DFT results

| formula | space group | system | functional | AMSET input high-frequency relative permittivity |
|---|---|---|---|---|
| Sn₂Sr₆NH | Fm-3m, cubic | temperature: 600, bands: hse06, carriers: holes, doping: 19 | perturbation theory (r2SCAN) | 14.6 |
| Ge5Te3SeS | R3m | temperature: 300, bands: hse06, carriers: electrons, doping: 19 | perturbation theory (r2SCAN) | 30.9 |
| MgTe₉ (magnesium telluride) | C2, monoclinic | temperature: 600, bands: hse06, carriers: holes, doping: 19 | perturbation theory (r2SCAN) | 23.3 |